{"compound": "CaV3O8", "space_group": "C2/m", "method": "r²SCAN+U", "Nv at 300 K [cm⁻³]": 4.9e+20, "energy offset ΔE to the next same-spin valence band [eV]": 0.92, "absolute energy difference between the majority- and minority-spin VBMs [eV]": 1.00}
{"compound": "Pu3UNa4Se8", "space_group": "R-3m", "method": "r²SCAN+rVV10", "Nv at 300 K [cm⁻³]": 3.1e+20, "energy offset ΔE to the next same-spin valence band [eV]": 0.00, "absolute energy difference between the majority- and minority-spin VBMs [eV]": 1.90}